DFT results

When Y4SnAsS2 in Imma is calculated with DFT-r2SCAN, the field gradient Vzz (Sn) is 2.70 ×10²¹ V/m², the field gradient's asymmetry (Sn) is 0.11, the field gradient Vzz (As) is -2.16 ×10²¹ V/m², the field gradient's asymmetry (As) is 0.59, the quadrupole coupling size (As) is 16.2 MHz and the highest NQR line (As) is 8.57 MHz.

We ran DFT-r2SCAN on Ge4Ni4Sc3 in Immm, #71 and found that its field gradient Vzz (Ni) is -2.93 ×10²¹ V/m², its field gradient's asymmetry (Ni) is 0.57, its quadrupole coupling size (Ni) is 11.5 MHz and its highest NQR line (Ni) is 6.04 MHz.

When RaMn2As2 in I4/mmm is calculated with r2SCAN+rVV10, the field gradient Vzz (Ra) is -11.2 ×10²¹ V/m², the field gradient's asymmetry (Ra) is 0.00, the field gradient Vzz (Mn) is 2.24 ×10²¹ V/m², the field gradient's asymmetry (Mn) is 0.00, the quadrupole coupling size (Mn) is 17.9 MHz and the highest NQR line (Mn) is 5.36 MHz.

We ran r2SCAN+rVV10 on Al2As4Sr3 in Pnnm, #58 and found that its field gradient Vzz (Al) is -1.04 ×10²¹ V/m², its field gradient's asymmetry (Al) is 0.57, its quadrupole coupling size (Al) is 3.69 MHz and its highest NQR line (Al) is 1.05 MHz.